DFT results

## In2 O9 Sc4 (P3̄c1, No. 165)
r²SCANh results
ion-clamped dielectric constant: 4.11
min ω_opt(Γ): 90 cm^-1
maximum zone-center phonon frequency with LO-TO splitting: 705 cm^-1

## Ag1 Co1 Cr1 F6 (P3̄1c, No. 163)
r²SCAN+U and HSE06 results
ion-clamped dielectric constant: 2.39
phonon contribution to the static permittivity: 3.09
refractive index (RI): 1.55
birefringence δ: 0.055
normal-incidence reflectivity from ε∞: 0.046
electronic polarizability volume: 9.38 Å³ per formula unit

## Ca2 N1 P1 Zn1 (P2₁/m, No. 11)
DFT-HSE06 results
ion-clamped dielectric constant: 6.80
refractive index (RI): 2.61
birefringence δ: 0.269
normal-incidence reflectivity from ε∞: 0.199
electronic polarizability volume: 14.7 Å³ per formula unit

## Ba1 Ga2 O8 Si2 (C2/c, No. 15)
RPBE results
ion-clamped dielectric constant: 2.80

## cubic Cs₂NaLaBr₆
DFT-HSE06 results
ion-clamped dielectric constant: 2.88
refractive index (RI): 1.70
birefringence δ: 0.000
normal-incidence reflectivity from ε∞: 0.067
electronic polarizability volume: 34.6 Å³ per formula unit

## BiO2 (Pnna)
DFT-r2SCAN results
remark: has imaginary modes
ion-clamped dielectric constant: 6.25
refractive index (RI): 2.50
birefringence δ: 0.169
normal-incidence reflectivity from ε∞: 0.184
electronic polarizability volume: 6.79 Å³ per formula unit
wavenumber of the highest-lying longitudinal polar phonon: 651 cm^-1

## Ca2 In1 O6 V1 (P2₁/c, No. 14)
DFT-r2SCAN results
ion-clamped dielectric constant: 5.58
phonon contribution to the static permittivity: 44.8
refractive index (RI): 2.36
birefringence δ: 0.051
normal-incidence reflectivity from ε∞: 0.164
electronic polarizability volume: 16.9 Å³ per formula unit

## LiDyP4O12 (C2/c)
DFT-HSE06 results
ion-clamped dielectric constant: 2.55
refractive index (RI): 1.60
birefringence δ: 0.019
normal-incidence reflectivity from ε∞: 0.053
electronic polarizability volume: 17.9 Å³ per formula unit

## Cl2 Ga1 (Pnna, No. 52)
r²SCAN and r²SCAN+rVV10 results
ion-clamped dielectric constant: 3.45
phonon contribution to the static permittivity: 14.3
refractive index (RI): 1.86
birefringence δ: 0.081
normal-incidence reflectivity from ε∞: 0.090
electronic polarizability volume: 8.45 Å³ per formula unit

## Dion–Jacobson perovskite RbSr₂Nb₃O₁₀
DFT-r2SCAN results
remark: has imaginary modes
ion-clamped dielectric constant: 4.19
refractive index (RI): 2.05
birefringence δ: 0.167
normal-incidence reflectivity from ε∞: 0.118
electronic polarizability volume: 29.0 Å³ per formula unit
wavenumber of the highest-lying longitudinal polar phonon: 939 cm^-1

## Al10 O16 Zn1 (R3m, No. 160)
DFT-HSE06 results
ion-clamped dielectric constant: 2.99
refractive index (RI): 1.73
birefringence δ: 0.015
normal-incidence reflectivity from ε∞: 0.072
electronic polarizability volume: 23.9 Å³ per formula unit

## Bi3 In1 S6 (Cmc2₁, No. 36)
r²SCAN and r²SCAN+rVV10 results
ion-clamped dielectric constant: 11.2
phonon contribution to the static permittivity: 77.6
refractive index (RI): 3.35
birefringence δ: 0.089
normal-incidence reflectivity from ε∞: 0.292
electronic polarizability volume: 46.5 Å³ per formula unit